matlockite-type bismuth oxybromide(001) surface; the study of adsorption in HSE06 (starting from r²SCAN+rVV10's structures); ΔE_ads(CO) at the HSE06 level 0.01 eV